According to GGA-PBE, KLiS in P4/nmm has a volume of the conventional unit cell of 131.7 Å³, a number of formula units Z of 2 and a volume per atom of 21.95 Å³.
At the EAM (force field) level, the Ta-W-Mo compound TaWMo2 in #10 shows a cell volume (4 atoms) of 64.90 Å³.
At the MS-PBEl level, B2Si3GeP2 in #5 shows a cell volume of 251.5 Å³ and a number of atoms in the cell of 16.
According to GGA-PBEsol, SiO2 in #14 (remark: doubtful: it relaxed to a cell whose proportions differ from the given one's by over 8%) has a unit cell volume (Z = 4) of 142.3 Å³.
At the r²SCAN level, Sc3BiSb2 in Immm shows a unit cell volume (12 atoms) of 312.0 Å³ and a volume per atom of 26.00 Å³.
According to HSEsol, spinel ZnSc2S4 has a cell volume of 1129 Å³ and a number of formula units Z of 8.
At the r²SCAN level, the Ti-Rh-Pt-Ga compound Ti2RhPtGa2 in #187 shows a unit cell volume of 88.99 Å³ and a number of formula units Z of 1.
At the PET-MAD-S 1.6 (machine-learned potential) level, the Ag-Zn compound Ag5Zn3 in #123 shows a cell volume V of 129.2 Å³, a number of atoms in the cell of 8 and a volume per atom of 16.16 Å³.
According to r2SCAN+D4, Eu2ZnGe2OS6 in #113 has a volume of the unit cell (Z = 2) of 532.8 Å³ and a volume per atom of 22.20 Å³.
According to GGA-PBEsol, titanium manganese oxide (TiMnO4) in #14 has a cell volume V of 116.6 Å³ and a number of atoms in the cell of 12.
According to HSE, C15 LaIr2 has a conventional cell volume of 451.0 Å³ and a number of atoms in the cell of 24.
At the r²SCAN level, Tm2Pt in Pnma shows a cell volume V of 282.5 Å³, a number of formula units Z of 4 and a volume per atom of 23.54 Å³.